1. cubic perovskite CsYbCl3: r²SCAN (remark: doubtful) one-third of the trace of the high-frequency dielectric tensor 3.116, mean long-wavelength refractive index 1.765
2. YAgSSe (space group P21): GGA-PBEsol (remark: doubtful) one-third of the trace of the high-frequency dielectric tensor 8.998, mean long-wavelength refractive index 3.000
3. potassium lutetium thallium iodide (K2LuTlI6) (space group R3): r²SCAN+D3(BJ)-ATM one-third of the trace of the high-frequency dielectric tensor 3.513, mean long-wavelength refractive index 1.874, linear birefringence (e-ray index minus o-ray index) 0.003
4. FrLiHgTe2 (space group I-4m2): r²SCAN (remark: doubtful) one-third of the trace of the high-frequency dielectric tensor 6.697, mean long-wavelength refractive index 2.588
5. Ag2Al2Se3Te (space group C2), -3% biaxial strain parallel to (001), zero out-of-plane strain: GGA-PBEsol (remark: doubtful) one-third of the trace of the high-frequency dielectric tensor 7.910, mean long-wavelength refractive index 2.812
6. zinc blende ZnS (space group F-43m), applied [110]–[001] shear of +6.75%: AK13 one-third of the trace of the high-frequency dielectric tensor 4.823, mean long-wavelength refractive index 2.196 [experiment: unstrained ZnS (sphalerite, F-43m): electronic permittivity 5.2, refractive index 2.37 (at 589 nm, mineral)]
7. tetragonal BaO2 (space group I4/mmm), +3.6% shear strain between [001] and [110]: DFT-LDA one-third of the trace of the high-frequency dielectric tensor 3.636, mean long-wavelength refractive index 1.907 [experiment: unstrained BaO2 (I4/mmm): refractive index 1.775 (at 589 nm, middle principal value)]
8. La2SeSPo (space group Cm): r²SCAN one-third of the trace of the high-frequency dielectric tensor 7.362, mean long-wavelength refractive index 2.713
9. TiSiO4 (space group Cmmm): r²SCAN one-third of the trace of the high-frequency dielectric tensor 5.147, mean long-wavelength refractive index 2.269
10. Bi4Se3O4 (space group Amm2): HLE16 one-third of the trace of the high-frequency dielectric tensor 9.676, mean long-wavelength refractive index 3.111
11. SiC3N4 (space group Pm): GGA-PBEsol one-third of the trace of the high-frequency dielectric tensor 5.854, mean long-wavelength refractive index 2.420
12. cesium rubidium gold phosphide (CsRbAuP) (space group P2_1/m): r²SCAN+D3(BJ)-ATM (remark: doubtful) one-third of the trace of the high-frequency dielectric tensor 6.139, mean long-wavelength refractive index 2.478